At the r²SCAN + spin-orbit coupling level, Ba2Cu2TeSF2 (space group P4mm) shows a n_i(900 K) of 1.1e+16 cm^-3. At the HSE06 + spin-orbit coupling level, tetragonal InTe (space group I4/mcm) shows a n_i(300 K) of 5.4e+17 cm^-3, a n_i(600 K) of 6.6e+18 cm^-3 and a n_i(900 K) of 2e+19 cm^-3. According to r²SCAN + spin-orbit coupling, Ag2GeSe2S (space group Cmc21) (remark: The undoped crystal's own electrons and holes change the coefficient by 10 μV/K or more up to 10¹⁸ per cm³ at 600 K and up to 10¹⁹ at 900 K, and the second set's often at heavier doping and lower temperature too. Those values, of which some even have their sign reversed, hang on the gap, and on giving electrons and holes the same relaxation time. r2SCAN usually makes a gap too narrow. HSE06 gives these bands a gap of 1.05 eV) has a n_i(300 K) of 6.1e+14 cm^-3, a n_i(600 K) of 1.9e+17 cm^-3 and a n_i(900 K) of 1.9e+18 cm^-3. According to r²SCAN+U + spin-orbit coupling, hexagonal strontium nickelate has a n_i(900 K) of 1.4e+16 cm^-3. According to r²SCAN + spin-orbit coupling, InSbS (space group C2/m) (remark: The undoped crystal's own electrons and holes change the coefficient by 10 μV/K or more up to 10¹⁸ per cm³ at 900 K, and the second set's often at heavier doping and lower temperature too. Those values hang on the gap, and on giving electrons and holes the same relaxation time. r2SCAN usually makes a gap too narrow. HSE06 gives these bands a gap of 1.34 eV) has a n_i(600 K) of 7.3e+14 cm^-3 and a n_i(900 K) of 5.4e+16 cm^-3. According to HSE06 + spin-orbit coupling, Cd2P3Cl (space group C2/c) has a n_i(900 K) of 4.8e+14 cm^-3. According to r²SCAN + spin-orbit coupling, sulvanite (VCu3S4) (remark: The undoped crystal's own electrons and holes change the coefficient by 10 μV/K or more up to 10¹⁸ per cm³ at 900 K, and the second set's often at heavier doping and lower temperature too. Those values hang on the gap, and on giving electrons and holes the same relaxation time. r2SCAN usually makes a gap too narrow. HSE06 gives these bands a gap of 2.01 eV) has a n_i(600 K) of 4.9e+15 cm^-3 and a n_i(900 K) of 4.7e+17 cm^-3. According to r²SCAN + spin-orbit coupling, KNdTe2 (space group R-3m) has a n_i(600 K) of 3.4e+14 cm^-3 and a n_i(900 K) of 4e+16 cm^-3. At the r²SCAN + spin-orbit coupling level, PdCs2As2 (space group Cmcm) (remark: The undoped crystal's own electrons and holes change the coefficient by 10 μV/K or more up to 10¹⁹ per cm³ at 900 K, and the second set's often at heavier doping and lower temperature too. Those values hang on the gap, and on giving electrons and holes the same relaxation time. r2SCAN usually makes a gap too narrow. HSE06 gives these bands a gap of 1.40 eV) shows a n_i(600 K) of 2.4e+16 cm^-3 and a n_i(900 K) of 1.2e+18 cm^-3. According to r²SCAN + spin-orbit coupling, Pb2Te3 (space group C2/c) (remark: The undoped crystal's own electrons and holes change the coefficient by 10 μV/K or more up to 10¹⁸ per cm³ at 300 K, up to 10¹⁹ at 600 K and up to 10²⁰ at 900 K, and the second set's often at heavier doping and lower temperature too. Those values hang on the gap, and on giving electrons and holes the same relaxation time. r2SCAN usually makes a gap too narrow. HSE06 gives these bands a gap of 0.42 eV) has a n_i(300 K) of 7.7e+16 cm^-3, a n_i(600 K) of 4.6e+18 cm^-3 and a n_i(900 K) of 2.6e+19 cm^-3. According to hybrid DFT (HSE06), dysprosium oxytelluride (Dy2O2Te) (space group I4/mmm) has a n_i(900 K) of 9.6e+15 cm^-3. At the r²SCAN + spin-orbit coupling level, ZrCu2TeS2 (space group C2/m) (remark: The undoped crystal's own electrons and holes change the coefficient by 10 μV/K or more up to 10¹⁹ per cm³ at 600 K and up to 10¹⁹ at 900 K, and the second set's often at heavier doping and lower temperature too. Those values hang on the gap, and on giving electrons and holes the same relaxation time. r2SCAN usually makes a gap too narrow. HSE06 gives these bands a gap of 0.65 eV) shows a n_i(300 K) of 1.2e+17 cm^-3, a n_i(600 K) of 4e+18 cm^-3 and a n_i(900 K) of 1.7e+19 cm^-3. According to HSE06 + spin-orbit coupling, Bi8Se9 (space group R-3m) has a n_i(300 K) of 5.9e+19 cm^-3, a n_i(600 K) of 9.1e+19 cm^-3 and a n_i(900 K) of 1.3e+20 cm^-3. According to r²SCAN + spin-orbit coupling, antimony sulfobromide (SbSBr) (space group Pnma) has a n_i(900 K) of 2.3e+15 cm^-3. According to HSE06 + spin-orbit coupling, ZnHg2Se3 (space group Cc) has a n_i(300 K) of 2.1e+14 cm^-3, a n_i(600 K) of 7.3e+16 cm^-3 and a n_i(900 K) of 7.1e+17 cm^-3. According to r²SCAN + spin-orbit coupling, Bi2ZnCa2 (space group Cmc21) (remark: The undoped crystal's own electrons and holes change the coefficient by 10 μV/K or more up to 10¹⁹ per cm³ at 300 K, up to 10²⁰ at 600 K and up to 10²⁰ at 900 K, and the second set's often at heavier doping and lower temperature too. Those values, of which some even have their sign reversed, hang on the overlap, and on giving electrons and holes the same relaxation time. r2SCAN can close a real gap. HSE06 gives these bands no gap) has a n_i(300 K) of 3.2e+19 cm^-3, a n_i(600 K) of 4.5e+19 cm^-3 and a n_i(900 K) of 6.5e+19 cm^-3. According to r²SCAN + spin-orbit coupling, In2ZnSe3S (space group P1) has a n_i(900 K) of 2.5e+15 cm^-3. According to r²SCAN + spin-orbit coupling, YTe2 (space group P4/nmm) (remark: The undoped crystal's own electrons and holes change the coefficient by 10 μV/K or more up to 10²⁰ per cm³ at 300 K, up to 10²¹ at 600 K and up to 10²¹ at 900 K, and the second set's often at heavier doping and lower temperature too. Those values hang on the overlap, and on giving electrons and holes the same relaxation time. r2SCAN can close a real gap) has a n_i(300 K) of 2.9e+21 cm^-3, a n_i(600 K) of 2.9e+21 cm^-3 and a n_i(900 K) of 2.9e+21 cm^-3. At the r²SCAN + spin-orbit coupling level, luzonite-type Ga3InP4 shows a n_i(900 K) of 2.7e+15 cm^-3. At the HSE06 + spin-orbit coupling level, Mg3Si9B36C (space group R3m) shows a n_i(900 K) of 7.8e+15 cm^-3.